Calculated properties

r2SCAN predicts that Zr₂Ni₂InSb (zirconium nickel indium antimonide) in #122 has an elastic stiffness C11 of 251 GPa, an elastic stiffness C12 of 69.0 GPa, an elastic stiffness C13 of 69.9 GPa, an elastic stiffness C33 of 246 GPa, an elastic stiffness C44 of 69.7 GPa and an elastic stiffness C66 of 70.3 GPa.
r2SCAN predicts that intermetallic ScCo₃Al₂ in #164 has an elastic stiffness C11 of 275 GPa, an elastic stiffness C12 of 71.7 GPa, an elastic stiffness C13 of 57.1 GPa, an elastic stiffness C33 of 280 GPa, an elastic stiffness C44 of 86.6 GPa and an elastic stiffness C14 of 20.4 GPa.
r2SCAN+rVV10 gives La₅Sb₄Te in #71 an elastic stiffness C44 of 20.7 GPa, an elastic stiffness C55 of 63.8 GPa and an elastic stiffness C66 of 20.9 GPa.
r2SCAN gives Li₂Rb₂GeO₄ in #2 an elastic stiffness C44 of 27.8 GPa, an elastic stiffness C55 of 26.0 GPa, an elastic stiffness C66 of 19.5 GPa, an elastic stiffness C14 of -3.8 GPa, an elastic stiffness C15 of 5.3 GPa and an elastic stiffness C16 of -2.7 GPa.
r2SCAN predicts that Hf5MoN6 in C2/m has an elastic stiffness C11 of 479 GPa, an elastic stiffness C12 of 182 GPa, an elastic stiffness C13 of 205 GPa, an elastic stiffness C22 of 450 GPa, an elastic stiffness C23 of 212 GPa and an elastic stiffness C33 of 432 GPa.
r2SCAN+rVV10 predicts that TaPtS₅ (tantalum platinum sulfide) in #63 has an elastic stiffness C44 of 5.7 GPa, an elastic stiffness C55 of 32.1 GPa and an elastic stiffness C66 of 6.2 GPa.
r2SCAN+U gives V4O7F5 in P1 an elastic stiffness C11 of 60.0 GPa, an elastic stiffness C12 of 3.5 GPa, an elastic stiffness C13 of -21.9 GPa, an elastic stiffness C22 of 147 GPa, an elastic stiffness C23 of 36.0 GPa and an elastic stiffness C33 of 62.4 GPa.
r2SCAN+rVV10 predicts that AuInS₂ (gold indium sulfide) in #72 has an elastic stiffness C44 of 5.8 GPa, an elastic stiffness C55 of 13.4 GPa and an elastic stiffness C66 of 16.8 GPa.